Calculated properties

Ba2InMoO6 (space group I4/mmm); r2SCAN+U; rms displacement at 298 K (Ba, c) 0.082 Å; rms displacement at 298 K (Ba, perpendicular to c) 0.079 Å; rms displacement at 298 K (In, c) 0.058 Å; rms displacement at 298 K (In, perpendicular to c) 0.056 Å; rms displacement at 298 K (Mo, c) 0.053 Å; rms displacement at 298 K (Mo, perpendicular to c) 0.054 Å
gamma-cobalt metavanadate (space group P-1); HSE; calculated band gap 2.66 eV
ZrRhPtPd (space group Pmmm); r2SCAN+SOC; density of states within about 0.2 eV of the Fermi level 0.752 states/eV per atom; mean Fermi velocity 3.343 10⁵ m/s
Al2Np2O5 (space group P4/mmm); r2SCAN shifted to the HSE06 gap; calculated onset above band gap 0.24 eV; onset of direct absorption at 10 per μm 2.42 eV; direct absorption at 589 nm 4.1 per μm; efficiency of an ideal solar cell 0.5 μm thick by direct absorption 20.8 %
Sr4MgFe2O6S2 (space group P-4m2), at a temperature of 300 K; r²SCAN; frequency below which heat is carried in 100 nm grains (50%) 88 cm-1; frequency below which heat is carried in 100 nm grains (90%) 326 cm-1
HfTaC2(100) (space group P4/nmm), t_film = 4.8 Å; GGA-PBEsol; surface energy 3.84 J/m²
ScVSb (space group I4/mmm); r²SCAN; density 6.190 g/cm³; mean distance to the nearest neighbour 2.806 Å; lattice constant a 3.973 Å; lattice constant c 14.79 Å; mean distance from the Sc site to its 9 nearest neighbours 3.018 Å
BaLa2RuO7 (space group P21/c); r²SCAN; bulk over shear modulus 1.90; longitudinal sound speed 5.07 km/s; transverse sound speed 2.82 km/s; mean sound speed 3.14 km/s; Debye temperature 385 K; minimum lattice thermal conductivity 1.0 W/(m K)
NaGdMgWO6 (space group P21); r2SCAN and HSE06; electronic permittivity 3.82; ionic permittivity 12.5; refractive index 1.96; birefringence 0.060; reflectance below the gap 0.104; electronic polarisability 13.4 Å³ per formula unit
CsMg3ZnPAs2 (space group Pmm2), -1.5% biaxial (010) strain at constant perpendicular cell length; MACE-MPA-0+D3(BJ) (machine-learned potential); energy relative to the unstrained cell 2.608 meV/atom; mean in-plane stress, positive in tension -1.234 GPa
BiSbSe3 (space group Pnma); r2SCAN+rVV10; highest phonon frequency 207 cm-1; highest longitudinal phonon frequency at gamma 207 cm-1; mean phonon frequency 108 cm-1; Debye temperature of the mean phonon frequency 207 K; widest phonon gap 0 cm-1; zero point energy 20.1 meV/atom
Sc2RuGe2 (space group C2/m); r²SCAN; reflectance (450 nm) 47 %; reflectance (550 nm) 46 %; reflectance (633 nm) 47 %; reflectance (650 nm) 47 %